K3AmF7 (Cm) / DFT (r2SCAN) / net moment 0.45 μB per atom
Ga$_4$RuLa (Pmma) / DFT (r2SCAN) / energy of formation -0.58 eV per atom
Ru$_5$Zr$_2$B$_2$Sb (P4/mbm) / DFT (r2SCAN) / electrons per atom (filled shells, Zr 4d) 2.8 / band centre from the Fermi level (filled shells, Zr 4d) -2.71 eV / electrons per atom (filled shells, Ru 4d) 7.4 / band centre from the Fermi level (filled shells, Ru 4d) -2.70 eV / electrons per atom (filled shells, B 2p) 2.4 / band centre from the Fermi level (filled shells, B 2p) -4.10 eV
TaLiTeO$_6$(001) (P-42$_1$m) / r²SCAN+rVV10 / surface ionization energy 7.18 eV
In$_2$Ir (Fddd), -2.25% axial strain in the [100] direction / BEEF-vdW / density of states within about 0.4 eV of the Fermi level 0.512 states/eV per atom
Pd$_3$NiTiZr$_2$As$_4$ (Pm) / DFT (r2SCAN) / volume 17.2 Å³ per atom
Ga$_2$YLa$_2$ (P4/mbm) / DFT (r2SCAN) / nearest neighbours (Ga–Ga) 2.64 Å / nearest neighbours (Y–Ga) 3.14 Å / nearest neighbours (La–Ga) 3.29 Å
Pd$_4$Rh$_2$Nd$_2$B(103) (P4/mmm) / DFT (r2SCAN) / surface energy 1.78 J/m²